Compound; Symmetry; Functional; Result; experiment
Fe₃NiIr₄; #139; r2SCAN with spin–orbit coupling; "magnetic anisotropy constant K 12.4 MJ/m³; anisotropy energy E_ani 2.0 meV per magnetic atom"; -
TiCrGe; #189; r2SCAN with spin–orbit coupling; "magnetic anisotropy constant K 0.15 MJ/m³; anisotropy energy E_ani 0.043 meV per magnetic atom; anisotropy field 0.87 T; magnetic hardness parameter 0.99; upper limit of the energy product 39 kJ/m³; spin contribution to the magnetization 0.44 T"; -
Zr₂Fe₂In; #65; r2SCAN with spin–orbit coupling; "magnetic anisotropy constant K 1.18 MJ/m³; anisotropy energy E_ani 0.34 meV per magnetic atom"; -
TiMnNi₂Pt₂Al₂; #115; r2SCAN with spin–orbit coupling; "magnetic anisotropy constant K -3.06 MJ/m³; anisotropy energy E_ani -2.1 meV per magnetic atom; spin contribution to the magnetization 0.56 T"; -
Mn₃Si; #139; r2SCAN with spin–orbit coupling; "magnetic anisotropy constant K 1.48 MJ/m³; anisotropy energy E_ani 0.15 meV per magnetic atom; magnetic hardness parameter 5.22; upper limit of the energy product 14 kJ/m³; spin contribution to the magnetization 0.26 T"; -
YCr(BO3)2; R-3; r2SCAN with spin–orbit coupling; "magnetic anisotropy constant K -0.058 MJ/m³; anisotropy energy E_ani -0.037 meV per magnetic atom; spin contribution to the magnetization 0.34 T"; -
NbVIrPt; #47; r2SCAN with spin–orbit coupling; "magnetic anisotropy constant K 1.11 MJ/m³; anisotropy energy E_ani 0.42 meV per magnetic atom"; -
KMnTe2; I-4m2; r2SCAN with spin–orbit coupling; "magnetic anisotropy constant K -0.89 MJ/m³; anisotropy energy E_ani -0.72 meV per magnetic atom; spin contribution to the magnetization 0.36 T"; -
La₂Ni₁₆In; #160; r2SCAN with spin–orbit coupling; "magnetic anisotropy constant K 0.50 MJ/m³; anisotropy energy E_ani 0.049 meV per magnetic atom; anisotropy field 4.4 T; magnetic hardness parameter 2.76; upper limit of the energy product 17 kJ/m³; spin contribution to the magnetization 0.29 T"; -
Co₃Pt; #123; r2SCAN with spin–orbit coupling; "magnetic anisotropy constant K -2.22 MJ/m³; anisotropy energy E_ani -0.22 meV per magnetic atom; spin contribution to the magnetization 1.48 T"; "Co3Pt (hcp, P63/mmc): magnetic anisotropy constant 2 MJ/m³ (uniaxial Ku, rounded to one digit); Co3Pt (phase not stated): saturation magnetisation 1.382 T"
VNiPt₂; #139; r2SCAN with spin–orbit coupling; "magnetic anisotropy constant K 1.38 MJ/m³; anisotropy energy E_ani 0.47 meV per magnetic atom"; -
Mn₂ZrTe₄; #12; r2SCAN with spin–orbit coupling; "magnetic anisotropy constant K 1.93 MJ/m³; anisotropy energy E_ani 1.1 meV per magnetic atom"; -
Fe6CoIr; P4/mmm; r2SCAN with spin–orbit coupling; "magnetic anisotropy constant K -3.02 MJ/m³; anisotropy energy E_ani -0.26 meV per magnetic atom; spin contribution to the magnetization 2.32 T"; -
RbYVBr₆; #163; r2SCAN with spin–orbit coupling; "magnetic anisotropy constant K 0.0023 MJ/m³; anisotropy energy E_ani 0.0046 meV per magnetic atom; spin contribution to the magnetization 0.11 T"; -
Sc2CrRu3; P63/mmc; r2SCAN with spin–orbit coupling; "magnetic anisotropy constant K 0.96 MJ/m³; anisotropy energy E_ani 0.58 meV per magnetic atom"; -
Cr₂Se₃; #166; r2SCAN with spin–orbit coupling; "magnetic anisotropy constant K -0.34 MJ/m³; anisotropy energy E_ani -0.11 meV per magnetic atom; spin contribution to the magnetization 0.69 T"; -